Calculated properties

Compound & Symmetry & System & Theory & Remark & Result \\
\hline
Ga$_3$AsTeSe$_2$ & Cm & holes & HSE06+SOC & - & Seebeck coefficient α for a doping density of 1e+18/cm³ at 600 K 543 μV/K; Seebeck coefficient α for a doping density of 1e+19/cm³ at 600 K 348 μV/K; Seebeck coefficient α for a doping density of 1e+20/cm³ at 600 K 170 μV/K; Seebeck coefficient α for a doping density of 1e+21/cm³ at 600 K 49 μV/K \\
RuVBaO$_6$ (11$\bar{2}$0) & P312 & t$_{film}$ = 7.7 Å & HSE12 & not the ground state & surface ionization potential 6.71 eV \\